Calculated properties

CaAg2IrF8 (P2/m) by r2SCAN => net moment 0.08 μB per atom
tetragonal FeMn₂Ge (P4/mmm) by vdW-DF-cx => net moment 1.45 μB per atom
orthorhombic BeYC₅ (Amm2) by r2SCAN => net moment 0.00 μB per atom
orthorhombic bismuth pyrotitanate (Bi₂Ti₂O₇) (P2₁2₁2₁) by r²SCANh => net moment 0.00 μB per atom
tetragonal Zn₄Ni₅ (I4/mmm) by r2SCAN => net moment 0.07 μB per atom
MnGa2Se4 (I-4) by r2SCAN => net moment 0.71 μB per atom
triclinic RuSi₄P₄ (P1) by r2SCAN => net moment 0.00 μB per atom
tetragonal Ti₂CN (P4/mmm) by r2SCAN => net moment 0.00 μB per atom
orthorhombic SnFe₄Se₃S₂ (Cmcm) by r²SCAN+rVV10 => net moment 0.00 μB per atom
tetragonal ordered YSe₀.₇₅S₀.₂₅ (I4/mmm) by r²SCAN+rVV10 => net moment 0.00 μB per atom
tetragonal RhIrMnTa (I4̄m2) by PBEsol => net moment 0.00 μB per atom
tetragonal Al₄FeMn (P4/mmm) by r2SCAN => net moment 0.00 μB per atom
Ba4CaZn (P4/mmm) by r2SCAN => net moment 0.00 μB per atom
trigonal HfLi₂N₂ (P3̄m1) by HSE06 => net moment 0.00 μB per atom
CsCuRuF6 (C2/c) by r2SCAN => net moment 0.00 μB per atom
Ag3PtBr6F2 (C2/m) by r²SCAN+rVV10 => net moment 0.00 μB per atom
orthorhombic Ca₂SrONF (Pnma) by HSE06 => net moment 0.00 μB per atom
orthorhombic CoSeBr (Pmmn), atomically thin sheet, 1 layer by r²SCAN+rVV10 => net moment 0.03 μB per atom
tetragonal Ga₃NbCr₄ (I4/mmm) by PBEsol => net moment 1.04 μB per atom
orthorhombic CoCuTl₂O₄ (Fddd) by r²SCAN+U+rVV10 => net moment 0.00 μB per atom
USe2Br2 (C2/m) by r²SCAN+rVV10 => net moment 0.00 μB per atom
SrCa3Rh (Pm) by r2SCAN => net moment 0.05 μB per atom
Rb4Sc3PuTe8 (R-3m) by r²SCAN+rVV10 => net moment 0.00 μB per atom
Tl2MnTi2Se6 (C2/m) by r²SCAN+rVV10 => net moment 0.45 μB per atom
tetragonal NiMnBaAs₂ (I4̄m2), spins up-up-down by PBEsol => net moment 0.19 μB per atom
monoclinic Fe₄K₁₄O₁₃ (P2₁/c) by r²SCAN+U => net moment 0.00 μB per atom
tetragonal AlNi₅Se₂ (I4/mmm) by r²SCAN+rVV10 => net moment 0.00 μB per atom
Fe12NiPd3 (Pm-3m), on the lattice of Fe12Co3Ni by HSE06 => net moment 2.41 μB per atom
orthorhombic PuAgO₃ (Pnma) by r²SCAN+U => net moment 0.60 μB per atom
tetragonal ZnCu₂O₂ (I4/mmm) by r2SCAN => net moment 0.00 μB per atom
hexagonal AlMn₆YGe₅ (P6̄m2) by r2SCAN => net moment 0.00 μB per atom
orthorhombic copper(II) tantalate (CuTa₂O₆) (Immm) by r2SCAN => net moment 0.00 μB per atom